MnTcO3 (R-3), double counting: following, kelvin: 600 / PBEsol+DMFT at 600 K, paramagnetic / PM-phase electronic gap within DMFT 1.6 eV / largest screened local moment along one axis from paramagnetic DMFT 4.8 Bohr magnetons / largest instantaneous local magnetic moment along one axis from DMFT 4.82 Bohr magnetons
6R-TaS2 (R3m) / r²SCAN+rVV10 / theoretical density 7.01 g/cm^3 / decomposition energy ΔEd (compound minus competing phases) 6 meV/atom / atomization energy per atom 6.03 eV atom⁻¹ / density of states at the Fermi energy 0.54 per eV per atom; vs expt.: TaS2 (phase not stated): cohesive energy = 5.87 eV per atom; TaS2 (trigonal): density = 7.16 g/cm³ (powder, x-ray diffraction)